Computed values

SnPtGe (space group F-43m) was studied in MS0, where its volume of the unit cell equals 240.1 Å³ and its number of atoms in the cell equals 12.
Co2PtPdNi4 (space group Pmm2) was studied in MACE-MPA-0 (machine-learned potential), where its volume of the unit cell (8 atoms) equals 97.99 Å³ and its volume per atom equals 12.25 Å³.
LaSe2F (space group Cm) was studied in r²SCAN, where its volume of the unit cell (16 atoms) equals 367.7 Å³ and its volume per atom equals 22.98 Å³.
Within PBEsol, Ca2Sc3S6 (space group C2/m) is found to have a volume of the unit cell (22 atoms) of 454.9 Å³ and a volume per atom of 20.68 Å³.
BaGeAs2O8 (space group C2/m) was studied in PBEsol, where its volume of the unit cell (24 atoms) equals 335.4 Å³.
BaIr2Sn2 (space group I4/mmm) was studied in r²SCAN, where its volume of the unit cell equals 233.0 Å³ and its number of formula units Z equals 2.
Within r²SCAN, Nb2BS (space group P63/mmc) is found to have a volume of the unit cell (Z = 2) of 113.7 Å³.
Within r²SCAN, ordered Sr0.5Ca0.5BiF5 (space group C2) is found to have a volume of the unit cell of 389.8 Å³, a number of atoms in the cell of 28 and a volume per atom of 13.92 Å³.